Computed values

Hf2ZrGeO8 (I-42m) was studied in DFT (r2SCAN), where its root-mean-square displacement of Hf along one axis at 0 K equals 0.029 Å, its root-mean-square displacement of Zr along one axis at 0 K equals 0.032 Å, its root-mean-square displacement of Ge along one axis at 0 K equals 0.033 Å and its root-mean-square displacement of O along one axis at 0 K equals 0.054 Å.
Within DFT-PBEsol, KAg2PO3S (Cm) (on the lattice of KNa2PO3S) is found to have a lowest ω_opt(Γ) (< 0 if imaginary) of 12.71 cm^-1, an average high-frequency dielectric constant of 4.393 and a zero-frequency electronic refractive index (directional average) of 2.096.
Within hybrid DFT (HSE06), Cu4Pd (I4/m) (+1.5% strain applied along the [001] axis) is found to have a theoretical Eg of 0.0 eV.
Oxygen vacancy (v_O) diffusion in rock-salt BaO (q = +2) was studied in DFT (r2SCAN) (remark: not checked against measurements), where its 1NN hop barrier (d = 3.92 Å) equals 0.90 eV.
Within DFT (r2SCAN), ThPd2Si2 (I4/mmm) is found to have an average volume per atom of 18 Å³ per atom.
AlFe2B2 (Cmmm) (T/K = 600) was studied in DFT (r2SCAN) (remark: metallic, and in good metals electrons carry most of the heat; by PBEsol, their part is 23 W/(m K) at 300 K; the lattice part leaves out scattering by electrons, so may be too high), where its lattice heat conductivity equals 19 W/(m·K), its κL (isotopically pure) equals 19 W/(m·K), its lattice contribution to the thermal conductivity with 100 nm grains equals 14 W/(m·K), its thermal diffusivity due to phonons equals 4.6 mm²/s, its isochoric heat capacity Cv equals 4.15 MJ/(m³ K) and its heat-capacity-weighted anharmonic linewidth (% of frequency) equals 1.3.
WIn6O12 (R-3) (temperature: 300) was studied in Boltzmann equation in PET-MAD, on a structure that the potential relaxed and DFT didn't, where its average κL at 300 K (MLIP, BTE) equals 2.99 W/(m·K), its largest eigenvalue of the κl tensor at 300 K (MLIP + BTE) equals 3.91 W/(m·K), its Boltzmann-transport lattice thermal conductivity κl along the poorest-conducting direction at 300 K from a machine-learned force field equals 2.53 W/(m·K), its highest-to-lowest directional ratio of lattice thermal conductivity κl at 300 K obtained by solving the BTE with a machine learning potential (MLP) equals 1.54, its mean phonon thermal conductivity κph at 300 K for isotopically pure material (Boltzmann transport, machine-learned force field) equals 2.99 W/(m·K) and its average phonon linewidth-to-frequency ratio at 300 K from the Boltzmann transport equation with a machine-learned interatomic potential equals 3.95 %.
cubic ZrO was studied in DFT (r2SCAN), where its crystal density equals 7.44 g/cm3, its crystal binding energy relative to isolated atoms equals 6.71 eV atom⁻¹ and its density of states at the Fermi level equals 0.447 per eV per atom.
Ga6YLa (P4/mmm) was studied in DFT (r2SCAN), where its ρλ figure of merit along the worst transport axis equals 11.2 ×10⁻¹⁶ Ω m².
RbInC2O6 (R-3) was studied in DFT (r2SCAN), where its energy above the convex hull equals 0.0 meV/atom, its crystal binding energy relative to isolated atoms equals 5.28 eV atom⁻¹ and its crystal density equals 3.77 g/cm3.
AgAuY2 (Amm2) was studied in hybrid DFT (HSE06), where its theoretical Eg equals 0.0 eV.
NiNbSe5 (Cmcm) was studied in r²SCAN+rVV10, where its absolute value of the nuclear quadrupole coupling constant of niobium equals 19.7 MHz and its highest nuclear quadrupole resonance frequency of niobium equals 3.26 MHz.
Within hybrid DFT (HSE06), Zn2WO4(SeO3) (P21) (temperature: 300) is found to have a largest principal value of the lattice thermal conductivity tensor at 300 K (HSE06, phonon BTE) of 1.30 W/(m·K), an average isotopically pure lattice thermal conductivity at 300 K (BTE, HSE06) of 0.99 W/(m·K), a 4-phonon scattering normalised by total scattering for heat-transporting modes at 300 K (phonon Boltzmann equation, HSE06 hybrid DFT) of 26.0 %, a Λ at κ_cum/κL = 0.5 (HSE06 phonon BTE, 300 K) of 9.3 nm, a 300 K lattice thermal conductivity (LTC) along a from the Peierls–Boltzmann equation using HSE06 of 1.26 W/(m·K) and a phononic thermal conductivity κph parallel to the crystallographic b axis at 300 K from the BTE at the HSE06 level of 0.88 W/(m·K).
AgFrO2 (Cmcm) was studied in DFT-PBEsol, where its Debye temperature from elastic wave velocities equals 150.1 K.
Within r²SCAN+D4+SOC, the (0 0 1) surface of CuBaBSe3 (C2/m) (21.2 Å thick film) is found to have a surface IP of 4.5 eV.
Within DFT (r2SCAN), I substituting for S in Cu2ZnSnS4 (I-4) (12.5% I) is found to have an a of 5.519 Å, a unit-cell parameter c of 11.07 Å, an average of the 4 shortest interatomic distances from the doping site of 2.835 Å and a ΔV/V (per-atom volumes) of 6.265 %.
V12Ag5O32 (Cm) was studied in r²SCAN+U, where its average Bader charge of Ag equals 0.85 e, its average Bader charge of V equals 2.31 e and its average Bader charge of O equals -1.00 e.
Within DFT-PBEsol, LiBrF6 (R-3m) (remark: without LO-TO splitting) is found to have a highest optical phonon frequency at Γ of 567 cm^-1.
Within DFT (r2SCAN), Cu3ZnO6H6Cl2 (R-3m) (T/K = 300) is found to have a lattice thermal conductivity κL of an individual 100 nm crystallite along the a axis of 3.5 W/(m·K), a single-grain lattice thermal conductivity κl (b axis, 100 nm grain) of 3.5 W/(m·K) and a κL along c in a single 100 nm grain of 4.8 W/(m·K).
PtRhAc4Br2 (P2/m) was studied in r²SCAN+rVV10, where its reflectivity for light of wavelength 450 nm equals 29 %, its reflectivity for light of wavelength 550 nm equals 30 %, its reflectivity for light of wavelength 633 nm equals 41 % and its reflectivity for light of wavelength 650 nm equals 43 %.
Within hybrid DFT (HSE06), W3Ta2 (R-3m) is found to have a near-Fermi-level density of states (DOS, window half-width ≈ 0.2 eV) of 0.468 states/eV per atom.
Within r²SCAN shifted to the HSE06 gap, Sn2Sr3Li4N6 (C2/m) is found to have a theoretical optical absorption onset relative to Eg of 0.12 eV, an optical absorption edge at 10 μm⁻¹ (direct transitions only) of 3.47 eV, a direct absorption coefficient at 589 nm of 0.00 per μm and an ideal solar conversion efficiency of a 0.5 micron thick PV cell without phonon-assisted absorption of 10.2 %.
Ag3O (P-31m) was studied in DFT (r2SCAN), where its mean Ag on-site force constant equals 96 N/m and its mean O on-site force constant equals 90 N/m.
Within DFT (r2SCAN), Al3PdLa (I-4m2) is found to have a N(EF) of 0.44 per eV per atom.